DFT results

We ran r2SCAN+U on NaFePO4 (Pnma) and found that its elastic constant (C44) is 28.5 GPa, its elastic constant (C55) is 58.8 GPa and its elastic constant (C66) is 48.8 GPa. When Ba2In5As5 (Pnma) is calculated with r2SCAN+rVV10, the elastic constant (C44) is 31.2 GPa, the elastic constant (C55) is 21.6 GPa and the elastic constant (C66) is 29.9 GPa. When Sc2Ni2Ga3 (C2/m) is calculated with r2SCAN meta-GGA, the elastic constant (C11) is 164 GPa, the elastic constant (C12) is 81.9 GPa, the elastic constant (C13) is 82.6 GPa, the elastic constant (C22) is 200 GPa, the elastic constant (C23) is 102 GPa and the elastic constant (C33) is 182 GPa. We ran r2SCAN meta-GGA on Al$_{2}$Ba$_{2}$Si$_{3}$ (C2/m, monoclinic) and found that its elastic constant (C46) is -5.9 GPa.